Within PBE0, an Al dopant on a Hf site neighboring a Sc dopant on a Hf site (AlHf–ScHf) in ferroelectric orthorhombic HfO2 (remark: the host may rearrange around Al_Hf–Sc_Hf(0)) is found to have a transition level above valence band (0/-2) of 1.94 eV. Within r²SCAN, SrMgUO5 (space group C2/c, No. 15) is found to have a quadrupole coupling size (Mg) of 5.78 MHz, a highest NQR line (Mg) of 1.71 MHz, a field gradient Vzz (U) of -27.9 ×10²¹ V/m² and a field gradient's asymmetry (U) of 0.63. Within r²SCAN, LaGa3 (space group C2/m) is found to have a states at the Fermi level per eV per atom of its element (La 5d) of 0.30, a states at the Fermi level per eV per atom of its element (La 4f) of 0.066, a states at the Fermi level per eV per atom of its element (Ga 4s) of 0.024 and a states at the Fermi level per eV per atom of its element (Ga 4p) of 0.098. Fe3Pd (space group Pmmn, No. 59) was studied in HSE06, where its density of states within about 0.2 eV of the Fermi level equals 0.416 states/eV per atom, its spin polarisation near the Fermi level equals -44.95 % and its largest spin moment on one atom equals 3.410 μB. Within r²SCAN, Sr3V2S8 (space group R-3m, No. 166) is found to have an energy above hull of 51 meV/atom, a cohesive energy of 4.53 eV/atom and a density of 3.25 g/cm³. Within r²SCAN, Sc3FeZn2 (space group P4/mmm, No. 123) is found to have a plasma frequency of 4.35 eV, a rms Fermi velocity of 3.84 ×10⁵ m/s, a resistivity times mean free path of 11.3 ×10⁻¹⁶ Ω m², a lowest plasma frequency of 3.40 eV, a highest plasma frequency of 4.75 eV and a resistivity times mean free path along best axis of 9.43 ×10⁻¹⁶ Ω m². Within r²SCAN, Mo2Rh3Ir3 (space group Pm, No. 6) is found to have a mean Bader charge (Mo) of 1.13 e, a mean Bader charge (Rh) of -0.24 e and a mean Bader charge (Ir) of -0.52 e. TaB2(10-12) (P6/mmm) deposited on SrTiN2(001) (P4/nmm) was studied in r2SCAN+rVV10 with HSE06 band edges (remark: this method failed a lab check: a barrier's change between two metals on one substrate), where its electron barrier equals 0.12 eV and its hole barrier equals 1.80 eV. Within PET-OMat-S (machine-learned potential), Zr3Rh2PdAl3 (space group P-62m, No. 189) is found to have an elastic constant C44 of 78.09 GPa, a Poisson's ratio (Hill average) of 0.339, a longitudinal speed of sound in a polycrystal of 5.336 km/s, a transverse speed of sound in a polycrystal of 2.634 km/s and an elastic Debye temperature of 338.9 K. amorphous Si92B8 oxynitride with 91% N was studied in r2SCAN+rVV10 (remark: a learned potential made the glass), where its density equals 2.940 g/cm³, its Young's modulus equals 231.495 GPa, its mean coordination of the cations equals 3.942, its mean bond length equals 1.719 Å and its formation energy equals -1.167 eV/atom. Within HSE06, V5Si (space group Cmmm, No. 65) is found to have a calculated band gap of 0.00 eV. Y7IrSe5 (space group Cmc2_1, No. 36) was studied in r2SCAN+rVV10, where its magnetisation equals 0.015 T and its spin polarisation at Fermi level equals 2 %. the In0.125Ga0.875Sb/GaSb interface on a (001) In0.125Ga0.875Sb substrate was studied in HSE06 + spin-orbit coupling, where its electron barrier from the first layer into the second equals 0.0831 eV, its hole barrier from the first layer into the second equals -0.0219 eV, its calculated first layer's gap equals 0.416 eV and its calculated second layer's gap equals 0.477 eV. CdMgSSe (space group P3m1, No. 156) was studied in PET-OMat-S (machine-learned potential), where its lowest optical phonon at the zone centre (negative if imaginary) equals 26.10 cm⁻¹. L21 CrCo2Al (+2% biaxial strain in the (001) plane) was studied in PBEsol, where its magnetic moment equals 0.75 μB per atom. Experiment gives unstrained CrCo2Al (Fm-3m) a saturation moment per atom of 0.388 μB. Within r²SCAN, Fe3Rh4Ge (space group P4/mmm, No. 123) is found to have a bulk modulus of 219 GPa.